First-principles data

Crystal	Theory	Remark	Result
HfB₂(101̄1) grown on AgLaOS(001)	r²SCAN+rVV10	this method failed a lab check: work of separation	work per unit area to separate the interface into two free surfaces 1.71 J/m^2
FePt(001) grown on Hf₅Al₃N(101̄0)	r²SCAN+rVV10	-	work per unit area to separate the interface into two free surfaces 4.95 J/m^2; smallest cross-interface atomic separation 2.49 Å; work function of FePt minus that of Hf₅Al₃N 0.45 eV
Fd-3m CoAl2O4(111) on C2/c Nb2O5(100)	r²SCAN+rVV10	-	work per unit area to separate the interface into two free surfaces 1.62 J/m^2; smallest cross-interface atomic separation 1.83 Å; interfacial dipole 0.781 eV
Cr(110) on a Ta-terminated tungsten carbide-type TaN(0001) substrate	r²SCAN+rVV10	-	reversible work per unit area to separate the interface into two free surfaces 5.14 J/m^2; W_adh (upper limit 2 × metal surface energy) 5.14 J/m^2; angle of contact 50.3 °; interlayer distance at the interface 2.41 Å
CaO(100) grown on RbTmO₂(0001)	r²SCAN+rVV10	-	work per unit area to separate the interface into two free surfaces 0.164 J/m^2; smallest cross-interface atomic separation 3.58 Å; interfacial dipole 0.198 eV
Sn(100) on an OsB₂(110) substrate	r²SCAN+rVV10	-	reversible work per unit area to separate the interface into two free surfaces 1.82 J/m^2; W_adh (upper limit 2 × metal surface energy) 1.19 J/m^2; angle of contact 0 °; interlayer distance at the interface 2.26 Å
ScPdSb(100) grown on BiOCl(001)	r²SCAN+rVV10	-	work per unit area to separate the interface into two free surfaces 0.489 J/m^2; smallest cross-interface atomic separation 2.54 Å; interfacial dipole -0.658 eV
Si(100) grown on BaMoO₄(001)	r²SCAN+rVV10	-	work per unit area to separate the interface into two free surfaces 0.98 J/m^2; smallest cross-interface atomic separation 1.75 Å; interfacial dipole 1.43 eV